Computed values

MnTe₆O₁₃ [R3̄, rhombohedral] (temp. 300 K) was studied in r2SCAN+U, where its frequency at 50% cumulative lattice thermal conductivity for 100 nm grains equals 33 cm^-1 and its frequency at 90% cumulative lattice thermal conductivity for 100 nm grains equals 225 cm^-1. Within r2SCAN meta-GGA, TlSmW2O8 [C2/c] (at 600 K) is found to have a frequency at 50% cumulative lattice thermal conductivity for 100 nm grains of 90 cm^-1 and a frequency at 90% cumulative lattice thermal conductivity for 100 nm grains of 646 cm^-1. Within r2SCAN meta-GGA, LaMgB₃O₇ [Cmme, orthorhombic] (temp. 300 K) is found to have a frequency at 50% cumulative lattice thermal conductivity for 100 nm grains of 189 cm^-1 and a frequency at 90% cumulative lattice thermal conductivity for 100 nm grains of 556 cm^-1. Within r2SCAN meta-GGA, AgCrSnSe₂S₂ [Imm2, orthorhombic] (temp. 300 K) is found to have a frequency at 50% cumulative lattice thermal conductivity for 100 nm grains of 40 cm^-1 and a frequency at 90% cumulative lattice thermal conductivity for 100 nm grains of 106 cm^-1.